{"compound": "RbNaLaBr5", "space_group": "C2/c", "method": "r2SCAN+rVV10 shifted to the HSE06 gap", "refractive index (589 nm, 5° from c)": 1.70, "refractive index at 589 nm nearly normal to the bc plane": 1.73, "refractive index for 589 nm light polarised parallel to the b-axis": 1.73}
{"compound": "Tl3In(AsO4)2", "space_group": "C2/m", "method": "r2SCAN shifted to the HSE06 gap", "refractive index for 589 nm light polarised parallel to the b-axis": 2.11, "refractive index (589 nm, 17° from c)": 2.12, "index of refraction at 17° to the a-axis for a wavelength of 589 nm": 2.21}